HfMo3C2N2 (No. 166) was studied in PET-OMat-S (machine-learned potential) (remark: without LO-TO splitting), where its highest phonon wavenumber at q = 0 (without LO–TO splitting) equals 648 cm⁻¹.
chalcopyrite copper gallium sulfide was studied in DFT (r2SCAN), where its specific heat c at T = 300 K equals 0.459 kJ/(kg K).
Sr2TiMoO6 (No. 12) was studied in r2SCAN+U (remark: has imaginary modes; without LO-TO splitting), where its highest phonon wavenumber at q = 0 (without LO–TO splitting) equals 811 cm⁻¹.
Ba2Pt6ZnAs (No. 12) was studied in DFT (r2SCAN), where its 5p orbital population per Ba atom (occupied states) equals 6.0, its Ba 5p-band center vs. EF (occupied states) equals -13.20 eV, its 5d orbital population per Pt atom (occupied states) equals 9.2, its Pt 5d-band center vs. EF (occupied states) equals -2.95 eV, its 3d orbital population per Zn atom (occupied states) equals 10 and its Zn 3d-band center vs. EF (occupied states) equals -7.14 eV.
ScPdZn2 (No. 225) was studied in DFT (r2SCAN), where its 3d orbital population per Sc atom (occupied states) equals 2.3, its Sc 3d-band center vs. EF (occupied states) equals -1.85 eV, its 4d orbital population per Pd atom (occupied states) equals 9.4, its Pd 4d-band center vs. EF (occupied states) equals -3.22 eV, its 3d orbital population per Zn atom (occupied states) equals 9.9 and its Zn 3d-band center vs. EF (occupied states) equals -7.35 eV.
Ba vacancy in Ba2SrAs4 (Fdd2) (in the growth that favours it most) was studied in r2SCAN+rVV10 with HSE06 band edges (remark: further charges may be stable), where its midgap formation energy equals 2.03 eV.
Zr4CrCN4 (No. 44) was studied in hybrid DFT (HSE06), where its largest local spin magnetic moment μ_spin equals 2.905 μB.
MgNi4CoO8 (No. 2) was studied in r2SCAN+U, where its on-site magnetic moment m_Co equals -1.03 μB.